Compound  Space group  Case  Functional  Remark  Result
orthorhombic O4 P1 Ti1  Pnma, #62  -  r²SCAN+U  -  formation energy -2.8 eV per atom
monoclinic Sb1 Sr1 Zn1  C2/m, #12  for T = 600 K  r²SCAN+rVV10  -  frequency below which heat is carried in 100 nm grains (50%) 44 cm-1; frequency below which heat is carried in 100 nm grains (90%) 99 cm-1
orthorhombic Al7 Ga1 Pd8  Cmmm, #65  pair arrangement: intermediate  DFT (PBEsol)  -  density of states within about 0.4 eV of the Fermi level 0.339 states/eV per atom; interaction energy of the pair (negative for attraction) 0.002 eV
amorphous Sn62Ge16In11Zn11 oxide  -  -  r²SCAN+rVV10  a learned potential made the glass  density 6.17 g/cm³
trigonal Ga1 In2 La3  P-3m1, #164  uniaxially strained by -0.75% along [11-20]  HSE06 hybrid DFT  -  calculated band gap 0.0 eV
rhombohedral Au1 Ga12 Zn6  R-3, #148  -  r2SCAN meta-GGA  -  permittivity at 633 nm (ε1) -33; permittivity at 633 nm (ε2) 34
tetragonal Cs1 F4 Mn1  P4/n, #85  -  r²SCAN+U and HSE06  -  strongest infrared line 533 cm-1; strongest infrared line's intensity 550 km/mol; total infrared intensity 1600 km/mol; highest polar longitudinal frequency 687 cm-1
tetragonal Cd1 Cu2 Ge1 S4  I-42m, #121  -  r2SCAN meta-GGA  -  mean Bader basin volume (Cu) 13.9 Å³; mean Bader basin volume (Cd) 19.5 Å³; mean Bader basin volume (Ge) 13.4 Å³; mean Bader basin volume (S) 24.3 Å³
orthorhombic Au1 Yb1  Pnma, #62  -  r2SCAN meta-GGA  -  shear modulus 25.8 GPa; Young's modulus 68.7 GPa; Poisson ratio 0.33; density 12.8 g/cm³; hydrostatic bulk modulus 66.3 GPa; universal anisotropy index 0.66
antifluorite Be2C(111) covered by trigonal La2O3(0001)  -  -  r²SCAN+rVV10  -  work of separation 1.19 J/m²; shortest distance across 1.62 Å; interface dipole -1.36 eV
monoclinic Cd1 Te3 Zn2  Cc, #9  substitutional lithium impurity at the zinc site (Li_Zn), at (0.0, 0.25, 0.5) on Wyckoff site 4a, growth optimized to form this defect  r²SCAN+rVV10 with HSE06 band edges  -  formation energy with Fermi level in mid gap -0.05 eV
Sc2In2N  R-3m  -  r2SCAN meta-GGA  -  highest phonon energy 59 meV
monoclinic As4 Ni1 Pd3 Ti2 Zr1  Pm, #6  -  r2SCAN meta-GGA  -  states at the Fermi level per eV per atom of its element (Zr 4d) 0.19; states at the Fermi level per eV per atom of its element (Ti 3d) 0.43; states at the Fermi level per eV per atom of its element (Ni 3d) 0.19; states at the Fermi level per eV per atom of its element (Pd 4d) 0.066; states at the Fermi level per eV per atom of its element (As 4s) 0.004; states at the Fermi level per eV per atom of its element (As 4p) 0.069
cubic Pd1 Sc1 Y1 Zn1  F-43m, #216  -  r2SCAN meta-GGA  -  volume 20 Å³ per atom
Rb4CaCd3Cl12  Im-3m  -  r²SCAN+rVV10  -  nearest neighbours (Cd–Cl) 2.56 Å; nearest neighbours (Ca–Cl) 2.65 Å; nearest neighbours (Rb–Cl) 3.69 Å
hexagonal HfB2(11-20)/rhombohedral NaInS2(10-14) stack  -  -  r²SCAN+rVV10 with HSE06 band edges  this method failed a lab check: a barrier's change between two metals on one substrate  electron barrier 0.32 eV; hole barrier 2.49 eV
ScHf3C4  P2/c  -  r2SCAN meta-GGA  -  reflectance (450 nm) 38 %; reflectance (550 nm) 45 %; reflectance (633 nm) 50 %; reflectance (650 nm) 51 %
Sr2MnHfO6  C2/m  at 600 K  r²SCAN+U  -  frequency below which heat is carried in 100 nm grains (50%) 156 cm-1; frequency below which heat is carried in 100 nm grains (90%) 407 cm-1
TlAgSn2Cl6  P1  -  r²SCAN+rVV10  -  calculated least direct gap 2.94 eV; calculated band gap with spin-orbit coupling 2.76 eV
LaRhPtSb2  P4/nmm  -  r2SCAN meta-GGA  -  nearest neighbours (Pt–Sb) 2.62 Å; nearest neighbours (Rh–Sb) 2.66 Å; nearest neighbours (La–Rh) 3.42 Å
PdRhTe  P21/m  -  r2SCAN meta-GGA  -  field gradient Vzz (Te) -11.7 ×10²¹ V/m²; field gradient's asymmetry (Te) 0.23
tetragonal La2 Pd4 Sb3 Zn1  P-4m2, #115  -  r2SCAN meta-GGA  -  plasma frequency 3.86 eV; rms Fermi velocity 5.38 ×10⁵ m/s; resistivity times mean free path 18.6 ×10⁻¹⁶ Ω m²; lowest plasma frequency 3.01 eV; highest plasma frequency 4.22 eV; resistivity times mean free path along best axis 15.3 ×10⁻¹⁶ Ω m²
hexagonal Cl9 Cs3 Nb2  P63/mmc, #194  -  HSE06 hybrid DFT  -  sizes of the largest moments within atomic spheres (Nb) 0.55 μB
orthorhombic In4 Te3  Pnnm, #58  carbon in an interstitial position (C_i)  the study of a defect (r²SCAN+rVV10, against HSE06's band edges)  -  defect's formation energy in mid-gap, under the growth that favours it 3.92 eV; interstitial's formation energy in mid-gap, from its element 3.92 eV
monoclinic Al1 As4 Cs1 Si3  P2, #3  -  r2SCAN meta-GGA  -  density 3.50 g/cm³; energy above competing phases 38 meV/atom; cohesive energy 3.68 eV/atom
rhombohedral H1 I2 Y1  R3m, #160  -  r²SCAN+rVV10 shifted to the HSE06 gap  -  refractive index at 589 nm (across c) 2.44; refractive index at 589 nm (along c) 2.40
tetragonal SrBi2Ta2O9  -  -  r²SCAN shifted to the HSE06 gap  -  onset of direct absorption at 1 per μm 4.27 eV; calculated onset above band gap 0.68 eV; onset of direct absorption at 10 per μm 4.96 eV; direct absorption at 589 nm 0.00 per μm; efficiency of an ideal solar cell 0.5 μm thick by direct absorption 0.0 %
monoclinic Ca3 O12 Sn4 Sr1  Pm, #6  -  HSE06 hybrid DFT  -  calculated band gap 4.0 eV
tetragonal Ca1 Nb2 O8 Pa1  I-4, #82  -  r²SCAN shifted to the HSE06 gap  -  calculated onset above band gap 0.06 eV; onset of direct absorption at 10 per μm 2.77 eV; direct absorption at 589 nm 6.5 per μm; efficiency of an ideal solar cell 0.5 μm thick by direct absorption 19.7 %
monoclinic Co1 La7 Pt4  Cm, #8  -  r2SCAN meta-GGA  -  electrons per atom (filled shells, Pt 5d) 8.9; band centre from the Fermi level (filled shells, Pt 5d) -3.64 eV
monoclinic Fe1 Ge1 P6  C2/m, #12  -  r2SCAN meta-GGA  -  permittivity at 633 nm (ε1) 21; permittivity at 633 nm (ε2) 12
Hf2Ir2Co2InPb  P-4m2  -  PET-OMat-S (machine-learned potential)  -  elastic constant C44 50.42 GPa; Poisson's ratio (Hill average) 0.339; longitudinal speed of sound in a polycrystal 3.794 km/s; transverse speed of sound in a polycrystal 1.873 km/s; elastic Debye temperature 241.9 K